PdNi₄In (space group F4̄3m), Ga replacing In (Ga_In), 1 in 4; HSE; near-Fermi-level density of states (DOS, window half-width ≈ 0.4 eV): 0.582 states/eV per atom
Mo₃Pt₁₂Al (space group P4/mmm), on the lattice of Cr3Pt12Al; GGA-PBEsol; near-Fermi-level density of states (DOS, window half-width ≈ 0.4 eV): 0.947 states/eV per atom; spin polarisation near the Fermi level: 11.85 %; largest atomic spin magnetic moment: 1.252 μ_B
SrIn₅ (space group P6/mmm), neutral O interstitial defect (Oᵢ), 36-atom cell; r²SCAN (remark: doubtful); near-Fermi-level density of states (DOS, window half-width ≈ 0.4 eV): 0.459 states/eV per atom
Ti₆WIr₅ (space group Cmmm); r2SCAN+SOC; near-Fermi-level density of states (DOS, window half-width ≈ 0.4 eV): 0.816 states/eV per atom
MoNi3Pd4 (space group P-4m2); BLYP; near-Fermi-level density of states (DOS, window half-width ≈ 0.4 eV): 1.259 states/eV per atom
SrPd2Al (space group P63/mmc), neutral Pd-on-Al antisite, 32-atom cell; OFR2; near-Fermi-level density of states (DOS, window half-width ≈ 0.4 eV): 0.438 states/eV per atom
Pt₅SnP (space group P4/mmm); HSE; near-Fermi-level density of states (DOS, window half-width ≈ 0.4 eV): 0.278 states/eV per atom
Y2IrPt3Al4 (space group P-4m2), Sn substituting for Al (site 1 of 3), 1 in 16; r2SCAN+SOC; near-Fermi-level density of states (DOS, window half-width ≈ 0.4 eV): 0.477 states/eV per atom